Computed values

TaIrCu4 [F-43m] by DFT-PBEsol → electronic DOS in a window of about ±0.2 eV centered on the Fermi energy 0.247 states/eV per atom, VRH shear modulus G 101.4 GPa, Hill-averaged Young's modulus 266.3 GPa, elastic modulus C11 390.1 GPa, elastic modulus C12 161.8 GPa, elastic modulus C44 93.65 GPa
α-boric oxide, starting from the P3121 structure by MACE-MPA-0 (machine-learned potential) → enthalpy of formation -2.54 eV/atom; vs lab value: formation enthalpy -2.6383 eV/atom (hexagonal, 298 K)